DFT results

Within r2SCAN+rVV10, CsC3N3Se3 (C2/c) is found to have a heat capacity Cv at 50 K of 90 J/(mol K), a heat capacity Cv at 100 K of 134 J/(mol K), a heat capacity Cv at 200 K of 178 J/(mol K), a heat capacity Cv at 298 K of 198 J/(mol K), a heat capacity Cv at 600 K of 221 J/(mol K) and a heat capacity Cv at 1000 K of 233 J/(mol K).
intermetallic Co2TiGa (P4/mmm) was studied in DFT-r2SCAN, where its E_hull equals 127 meV per atom, its atomisation energy per atom equals 4.63 eV atom⁻¹, its D(EF) equals 0.27 per eV per atom, its band-structure Sommerfeld coefficient γ_band equals 2.56 mJ/(mol K²) and its density ρ equals 7.95 g/cc.
Within DFT-r2SCAN, AuLaOS (Cmme) is found to have an entropy of lattice vibrations at 50 K of 20.0 J/(mol K), an entropy of lattice vibrations at 100 K of 50.4 J/(mol K), an entropy of lattice vibrations at 200 K of 98.8 J/(mol K), an entropy of lattice vibrations at 298 K of 133.2 J/(mol K), an entropy of lattice vibrations at 600 K of 199.2 J/(mol K) and an entropy of lattice vibrations at 1000 K of 249.2 J/(mol K).
Within r2SCAN+rVV10, harmonic, Sc2AsTe (P63/mmc) is found to have a first phonon band gap edge ratio from r2SCAN (upper/lower, 1 when there is no gap) of 1.08, a zero-point vibrational energy (ZPVE) from the r2SCAN meta-GGA of 32.2 meV per atom and a phonon entropy at 298 K calculated with r2SCAN of 128.4 J/(mol K).
intermetallic CaSc2Pd4Zn (R-3m) was studied in DFT-r2SCAN, where its E_hull equals 90 meV per atom, its atomisation energy per atom equals 4.24 eV atom⁻¹, its D(EF) equals 0.51 per eV per atom, its band-structure Sommerfeld coefficient γ_band equals 9.68 mJ/(mol K²) and its density ρ equals 7.18 g/cc.
GaTi3N2 (P63/mmc) was studied in DFT-r2SCAN, where its E_hull equals 21 meV per atom, its atomisation energy per atom equals 5.93 eV atom⁻¹, its D(EF) equals 0.58 per eV per atom, its band-structure Sommerfeld coefficient γ_band equals 8.16 mJ/(mol K²) and its density ρ equals 5.68 g/cc.
Within DFT-r2SCAN, barium cobalt silicide (BaCoSi2) (Pmmn) is found to have an E_hull of 44 meV per atom, an atomisation energy per atom of 4.49 eV atom⁻¹, a D(EF) of 0.59 per eV per atom, a band-structure Sommerfeld coefficient γ_band of 5.56 mJ/(mol K²) and a density ρ of 5.18 g/cc.
intermetallic FeZn2 (Cmcm) was studied in DFT-r2SCAN, where its E_hull equals 8 meV per atom, its atomisation energy per atom equals 2.56 eV atom⁻¹, its D(EF) equals 0.31 per eV per atom, its band-structure Sommerfeld coefficient γ_band equals 2.16 mJ/(mol K²) and its density ρ equals 7.91 g/cc.
Within r2SCAN+rVV10, harmonic, intermetallic SrBi3 (Pm-3m) is found to have a first phonon band gap edge ratio from r2SCAN (upper/lower, 1 when there is no gap) of 1.13, a zero-point vibrational energy (ZPVE) from the r2SCAN meta-GGA of 11.8 meV per atom and a phonon entropy at 298 K calculated with r2SCAN of 230.4 J/(mol K).
Within DFT-r2SCAN, yttrium palladium arsenide (YPd2As2) (P4/nmm) is found to have an E_hull of 107 meV per atom, an atomisation energy per atom of 4.46 eV atom⁻¹, a D(EF) of 0.60 per eV per atom, a band-structure Sommerfeld coefficient γ_band of 7.05 mJ/(mol K²) and a density ρ of 8.04 g/cc.
niobium nickel silicide (NbNiSi2) (P4/nmm) was studied in DFT-r2SCAN, where its E_hull equals 29 meV per atom, its atomisation energy per atom equals 5.69 eV atom⁻¹, its D(EF) equals 0.34 per eV per atom, its band-structure Sommerfeld coefficient γ_band equals 3.20 mJ/(mol K²) and its density ρ equals 6.28 g/cc.
Within PET-OMAD-S (machine-learned potential), calcium scandium selenide (CaScSe2) (P4/mmm) is found to have a standard entropy at 298.15 K of 132.48 J/(mol K).
intermetallic BaSr2Pt (Cc) was studied in DFT-r2SCAN, where its E_hull equals 16 meV per atom, its atomisation energy per atom equals 3.38 eV atom⁻¹, its D(EF) equals 0.71 per eV per atom, its band-structure Sommerfeld coefficient γ_band equals 6.72 mJ/(mol K²), its density ρ equals 4.67 g/cc and its formation energy with SOC equals -0.524 eV atom⁻¹.
ordered BaTe0.5Se2.5 (Cm) was studied in r2SCAN+rVV10, where its heat capacity Cv at 50 K equals 53.6 J/(mol K), its heat capacity Cv at 100 K equals 81.2 J/(mol K), its heat capacity Cv at 200 K equals 94.0 J/(mol K), its heat capacity Cv at 298 K equals 97.2 J/(mol K), its heat capacity Cv at 600 K equals 99.2 J/(mol K) and its heat capacity Cv at 1000 K equals 99.6 J/(mol K).
Within DFT-r2SCAN, CuPtSbO6 (P-31c) is found to have an E_hull of 106 meV per atom, an atomisation energy per atom of 4.11 eV atom⁻¹, a D(EF) of 0.29 per eV per atom, a band-structure Sommerfeld coefficient γ_band of 6.21 mJ/(mol K²), a density ρ of 8.05 g/cc and a formation energy with SOC of -0.874 eV atom⁻¹.
Within DFT-r2SCAN, intermetallic SrIr3Sn2 (P6/mmm) is found to have an E_hull of 89 meV per atom, an atomisation energy per atom of 5.30 eV atom⁻¹, a D(EF) of 0.40 per eV per atom, a band-structure Sommerfeld coefficient γ_band of 5.58 mJ/(mol K²), a density ρ of 12.27 g/cc and a formation energy with SOC of -0.324 eV atom⁻¹.
LaPt2 (Cmcm) was studied in DFT-r2SCAN, where its E_hull equals 29 meV per atom, its atomisation energy per atom equals 6.24 eV atom⁻¹, its D(EF) equals 0.41 per eV per atom, its band-structure Sommerfeld coefficient γ_band equals 2.85 mJ/(mol K²), its density ρ equals 13.82 g/cc and its formation energy with SOC equals -1.098 eV atom⁻¹. Measurements on LaPt2 (Fd-3m) find a Sommerfeld coefficient of 1.17 mJ/(mol K²) (low-temperature heat capacity).
Within DFT-r2SCAN, zirconium sulfide (Zr2S) (Pnma) is found to have an E_hull of 34 meV per atom, an atomisation energy per atom of 5.99 eV atom⁻¹, a D(EF) of 0.59 per eV per atom, a band-structure Sommerfeld coefficient γ_band of 4.14 mJ/(mol K²) and a density ρ of 6.38 g/cc.
barium gold tin antimonide (BaAu4SnSb2) (P4/mmm) was studied in r2SCAN+rVV10, where its E_hull equals 69 meV per atom, its atomisation energy per atom equals 3.70 eV atom⁻¹, its D(EF) equals 0.32 per eV per atom, its band-structure Sommerfeld coefficient γ_band equals 5.92 mJ/(mol K²), its density ρ equals 10.7 g/cc and its formation energy with SOC equals -0.375 eV atom⁻¹.
Within DFT-r2SCAN, intermetallic CrNi5Ir6 (C2/m) is found to have an E_hull of 92 meV per atom, an atomisation energy per atom of 5.79 eV atom⁻¹, a D(EF) of 1.02 per eV per atom, a band-structure Sommerfeld coefficient γ_band of 28.9 mJ/(mol K²), a density ρ of 16.47 g/cc and a formation energy with SOC of -0.015 eV atom⁻¹.
Within DFT-r2SCAN, Zr3Pt4Sb4 (I-42m) is found to have a heat capacity Cv at 50 K of 94 J/(mol K), a heat capacity Cv at 100 K of 191 J/(mol K), a heat capacity Cv at 200 K of 249 J/(mol K), a heat capacity Cv at 298 K of 262 J/(mol K), a heat capacity Cv at 600 K of 272 J/(mol K) and a heat capacity Cv at 1000 K of 273 J/(mol K).
intermetallic Ti5Ga (Cmmm) was studied in PBEsol+DMFT, where its electronic specific heat coefficient Cel/T equals 24.222 mJ/(mol K²).
intermetallic Sc4TiAl (Cmmm) was studied in DFT-r2SCAN, where its E_hull equals 73 meV per atom, its atomisation energy per atom equals 4.19 eV atom⁻¹, its D(EF) equals 0.96 per eV per atom, its band-structure Sommerfeld coefficient γ_band equals 13.62 mJ/(mol K²) and its density ρ equals 3.23 g/cc.
Ruddlesden–Popper Ti2Nd2O5S2 was studied in DFT-r2SCAN, where its heat capacity Cv at 50 K equals 35 J/(mol K), its heat capacity Cv at 100 K equals 101 J/(mol K), its heat capacity Cv at 200 K equals 187 J/(mol K), its heat capacity Cv at 298 K equals 226 J/(mol K), its heat capacity Cv at 600 K equals 260 J/(mol K) and its heat capacity Cv at 1000 K equals 268 J/(mol K).
Within DFT-r2SCAN, cubic U3Si is found to have an E_hull of 41 meV per atom, an atomisation energy per atom of 5.48 eV atom⁻¹, a D(EF) of 1.68 per eV per atom, a band-structure Sommerfeld coefficient γ_band of 15.84 mJ/(mol K²), a density ρ of 16.11 g/cc and a formation energy with SOC of -0.229 eV atom⁻¹. In the lab, U3Si (I4/mcm) shows a formation enthalpy of -22 kcal/mol (298 K). In the lab, U3Si (ε, body-centred tetragonal, I4/mcm) shows a density of 15.58 g/cm³ (theoretical density).
iridium oxide (IrO2) (Pa-3) was studied in DFT-r2SCAN, where its heat capacity Cv at 50 K equals 4.8 J/(mol K), its heat capacity Cv at 100 K equals 16.8 J/(mol K), its heat capacity Cv at 200 K equals 37.5 J/(mol K), its heat capacity Cv at 298 K equals 51.6 J/(mol K), its heat capacity Cv at 600 K equals 67.5 J/(mol K) and its heat capacity Cv at 1000 K equals 72.0 J/(mol K). As measured, IrO2 (P42/mnm) has a heat capacity of 57.3 J/(mol K) (298 K).
intermetallic WNi6Pd (P4/mmm) was studied in DFT-r2SCAN, where its E_hull equals 45 meV per atom, its atomisation energy per atom equals 5.00 eV atom⁻¹, its D(EF) equals 0.50 per eV per atom, its band-structure Sommerfeld coefficient γ_band equals 9.44 mJ/(mol K²), its density ρ equals 11.46 g/cc and its formation energy with SOC equals -0.002 eV atom⁻¹.
Within DFT-r2SCAN, palladium germanide (Pd3Ge) (Pnma) is found to have an E_hull of 0.0 meV per atom, an atomisation energy per atom of 4.48 eV atom⁻¹, a D(EF) of 0.19 per eV per atom, a band-structure Sommerfeld coefficient γ_band of 1.76 mJ/(mol K²) and a density ρ of 10.74 g/cc.
BiRh2Fe2Ba2As3 (C2) was studied in PBEsol+DMFT, where its electronic specific heat coefficient Cel/T equals 21.42 mJ/(mol K²).
intermetallic Ca3Au4Zn7 (C2/m) was studied in DFT-r2SCAN, where its E_hull equals 4 meV per atom, its atomisation energy per atom equals 2.67 eV atom⁻¹, its D(EF) equals 0.38 per eV per atom, its band-structure Sommerfeld coefficient γ_band equals 12.5 mJ/(mol K²), its density ρ equals 8.56 g/cc and its formation energy with SOC equals -0.522 eV atom⁻¹.
intermetallic Mo3Bi (Pm-3n) was studied in PET-OMAD-S (machine-learned potential), where its lowest zone-center optical phonon frequency (negative if imaginary) equals 74.27 1/cm, its average linear thermal expansion coefficient at room temperature equals 8.281 10⁻⁶/K, its macroscopic Grüneisen parameter at room temperature equals 2.265, its heat capacity Cp at room temperature equals 96.28 J/(mol K) and its standard entropy at 298.15 K equals 135.84 J/(mol K).
intermetallic Sc2Pt2GaAl3 (Cm) was studied in DFT-r2SCAN, where its E_hull equals 25 meV per atom, its atomisation energy per atom equals 5.16 eV atom⁻¹, its D(EF) equals 0.36 per eV per atom, its band-structure Sommerfeld coefficient γ_band equals 6.80 mJ/(mol K²), its density ρ equals 7.63 g/cc and its formation energy with SOC equals -1.022 eV atom⁻¹.